Computed values

| crystal | space group | method | result |
|---|---|---|---|
| monoclinic CaGa₄O₇ | No. 15 | MACE-MPA-0+D3(BJ) (machine-learned potential) | unit cell volume 660.6 Å³; number of formula units Z 4 |
| Ir10CoNi | I4/mmm | DFT (r2SCAN) | unit cell volume 328.9 Å³; number of formula units Z 2; volume per atom 13.70 Å³ |
| Fe2O3 | Pnma | r²SCAN+U | unit cell volume (Z = 4) 343.6 Å³; volume per atom 17.18 Å³ |
| rhombohedral InAlN₂ | No. 160 | DFT (PBEsol) | unit cell volume (hexagonal axes) 154.7 Å³; number of formula units Z 3 |
| tetragonal Li₂MnTiO₄ | No. 119 | r²SCAN+U | unit cell volume (Z = 2) 153.6 Å³ |
| AuZn4 | I4/mmm | DFT (r2SCAN) | unit cell volume 150.4 Å³; number of formula units Z 2; volume per atom 15.04 Å³ |
| orthorhombic SrCu₂O₃ | No. 65 | r²SCAN+U | unit cell volume (12 atoms) 158.6 Å³ |
| La2TiMnO6 | P4/mmm | DFT (PBE) | unit cell volume 120.9 Å³; number of formula units Z 1 |
| hexagonal Ba₂NiOsO₆ | No. 186 | DFT (r2SCAN) | unit cell volume (Z = 2) 271.2 Å³ |
| monoclinic KRbCd₂Ir₂Cl₁₂ | No. 5 | DFT (r2SCAN) | unit cell volume 1043 Å³; number of formula units Z 2; volume per atom 28.96 Å³ |
| SC16 GaAs | - | PBEsol+D3 | unit cell volume (16 atoms) 331.5 Å³ |
| tetragonal WRuN | No. 119 | MACE-MPA-0 (machine-learned potential) | unit cell volume (12 atoms) 140.2 Å³; volume per atom 11.68 Å³ |
| Pb4CdTe5 | Immm | PET-OMat-S (machine-learned potential) | unit cell volume 682.8 Å³; number of formula units Z 2 |
| hexagonal ScCuIn | No. 194 | DFT (r2SCAN) | unit cell volume (Z = 2) 112.1 Å³; volume per atom 18.69 Å³ |
| cubic Mo₂Cr₂₁B₆ | No. 225 | DFT (PBE) | unit cell volume (Z = 4) 1249 Å³ |
| Ir | R-3m | DFT-LDA | unit cell volume (hexagonal axes) 125.0 Å³; number of atoms in the cell 9; volume per atom 13.89 Å³ |